{"formula": "Na3Ce2NpN6", "sg": "C2/m, no. 12", "xc": "r2SCAN shifted to the HSE06 gap", "refractive index at long wavelengths": 2.60, "electronic permittivity": 6.78, "refractive index at 589 nm": 2.84, "birefringence at long wavelengths": 0.550, "birefringence at 589 nm": 0.680, "onset of direct absorption at 1 per μm [eV]": 2.75}
{"formula": "Ca3Ag4Sn2", "sg": "C2/m, no. 12", "xc": "DFT (r2SCAN)", "states at the Fermi level per eV per atom of its element (Ca 3d)": 0.50, "states at the Fermi level per eV per atom of its element (Ag 4d)": 0.066, "states at the Fermi level per eV per atom of its element (Sn 5s)": 0.029, "states at the Fermi level per eV per atom of its element (Sn 5p)": 0.97}
{"formula": "BaMgSb2", "sg": "P4/nmm", "xc": "r2SCAN+rVV10", "daylight through a 10 nm film [%]": 64, "width of hyperbolic range [eV]": 1.29, "mean interband ε2 from 800 to 2500 nm": 4.7}
{"formula": "Y2GeNbN5", "sg": "Cmc2_1, no. 36", "xc": "r2SCAN+SOC", "remark": "The undoped crystal's own electrons and holes change the coefficient by 10 μV/K or more up to 10¹⁸ per cm³ at 600 K and up to 10¹⁹ at 900 K, and the second set's often at heavier doping and lower temperature too. Those values, of which some even have their sign reversed, hang on the gap, and on giving electrons and holes the same relaxation time. r2SCAN usually makes a gap too narrow. HSE06 gives these bands a gap of 1.09 eV", "undoped Seebeck coefficient with scattering by density of states (300 K) [μV/K]": -610, "undoped Seebeck coefficient with scattering by density of states (600 K) [μV/K]": -375, "undoped Seebeck coefficient with scattering by density of states (900 K) [μV/K]": -298}
{"formula": "CoPt2Ni8", "sg": "C2/m", "xc": "PBEsol+SOC", "net magnetic moment [μB/atom]": 0.67}
{"formula": "Rb6InP3S14", "sg": "C2/c, no. 15", "xc": "r2SCAN+rVV10", "elastic constant (C46) [GPa]": -0.3}
{"formula": "V6MnFe", "sg": "P4/mmm, no. 123", "xc": "DFT (r2SCAN)", "plasma frequency [eV]": 5.26, "rms Fermi velocity [×10⁵ m/s]": 4.18, "resistivity times mean free path [×10⁻¹⁶ Ω m²]": 7.91, "lowest plasma frequency [eV]": 5.20, "highest plasma frequency [eV]": 5.37, "resistivity times mean free path along best axis [×10⁻¹⁶ Ω m²]": 7.91}
{"formula": "rubidium orthovanadate", "sg": "P2_13, no. 198", "xc": "DFT (r2SCAN)", "formation energy [eV/atom]": -2.33}
{"formula": "BaIn2Te4 (101) surface", "sg": "P4/nbm, no. 125", "case": "13.6 Å thick film", "xc": "DFT (PBEsol)", "surface electron affinity [eV]": 4.23}
{"formula": "Zr2CuGe4", "sg": "Cmcm", "case": "(170) surface", "xc": "r2SCAN+rVV10", "surface energy [J/m2]": 1.68}
{"formula": "ordered Cd0.25Zn0.75O", "sg": "R-3m, no. 166", "xc": "DFT (PBEsol)", "remark": "doubtful", "hole mass (harmonic mean over directions) [m_e]": 0.745}
{"formula": "Y3RhAu", "sg": "P21/c", "xc": "DFT (r2SCAN)", "plasma frequency [eV]": 1.87, "rms Fermi velocity [×10⁵ m/s]": 2.16, "resistivity times mean free path [×10⁻¹⁶ Ω m²]": 32.3, "lowest plasma frequency [eV]": 1.49, "highest plasma frequency [eV]": 2.19, "resistivity times mean free path along best axis [×10⁻¹⁶ Ω m²]": 24.7}
{"formula": "Ba3SrCl4Br4", "sg": "I4mm", "xc": "DFT (r2SCAN)", "volume [Å³/atom]": 34.5}
{"formula": "CoNi3Ge2Si2", "sg": "Amm2, no. 38", "case": "neutral H interstitial defect, supercell size: 32 atoms", "xc": "GAM", "density of states within about 0.4 eV of the Fermi level [states/eV per atom]": 0.275}
{"formula": "LaBiSnS5", "sg": "Pnma, no. 62", "xc": "r2SCAN+rVV10", "density [g/cm³]": 5.75, "energy above competing phases [meV/atom]": 43, "cohesive energy [eV/atom]": 4.31}
{"formula": "CsNaWBr6", "sg": "P-31c, no. 163", "xc": "r2SCAN+U+rVV10", "other spins edge below the valence band top [eV]": 0.62, "other spins edge above the conduction band bottom [eV]": 1.08}